First-principles data

Within r²SCAN+U and HSE06, Mn₅Ba₆O₁₅ (#155) (remark: signs depend on the cell's orientation) is found to have a piezoelectric constant d11 of 2.7 pC/N and a piezoelectric constant d14 of 0.5 pC/N.
Within DFT-r2SCAN, In₂SiClF₅ (#107) is found to have an ab-plane hole mass of 0.81 m_e and a c-axis hole effective mass of 5.9 m_e.
YTe₇S₁₆ (#166) was studied in HSE06+D3, where its calculated bandgap energy equals 0.00 eV.
Within DFT-r2SCAN, Ba5La3Ga4O16 (P1) is found to have a spontaneous magnetization of 0.026 T and an electron spin polarisation at εF of -83 %.
The (001) face of FeMnCaP₂ (#119) (P termination above MnFe) was studied in DFT-r2SCAN, where its work function φ equals 5.68 eV.
Al₃Pt₂Hf (#26) was studied in DFT-r2SCAN, where its EFG Vzz (Hf) equals 17.8 ×10²¹ V/m², its magnitude of CQ(Hf) equals 1448 MHz and its Hf NQR frequency ν_NQR (highest line) equals 309 MHz.
Pt substituting for Ir in MgScIrNi (F-43m) (1 in 8) was studied in DFT-r2SCAN, where its unit-cell edge length a equals 6.252 Å, its average distance from the dopant site to its 8 nearest neighbors equals 2.727 Å and its change in cell volume per atom equals 0.418 %.
Ga₄SiGeSe₂ (#82) was studied in DFT-PBEsol (remark: doubtful), where its static dielectric constant κ equals 17.5.